With DFT (r2SCAN), we obtain for Sc2AsS (space group P63/mmc) a zz component of the Sc electric-field-gradient tensor in its principal axis system of -0.65 ×10²¹ V/m², an asymmetry parameter of the electric field gradient at Sc of 0.00, a Sc quadrupolar coupling constant C_Q (absolute value) of 3.47 MHz, a position of the highest-frequency peak in the scandium NQR spectrum of 0.743 MHz, a zz component of the As electric-field-gradient tensor in its principal axis system of 1.70 ×10²¹ V/m² and an asymmetry parameter of the electric field gradient at As of 0.00.